Zn2LaPN4 (I-42m)
functional: r2SCAN meta-GGA
quadrupole coupling size (Zn): 24.5 MHz
highest NQR line (Zn): 7.34 MHz
field gradient Vzz (P): 0.101 ×10²¹ V/m²
field gradient's asymmetry (P): 0.00
field gradient Vzz (N): -3.95 ×10²¹ V/m²
field gradient's asymmetry (N): 0.29

Ag2TeI6 (R-3)
functional: rVV10
formation energy: -0.5 eV/atom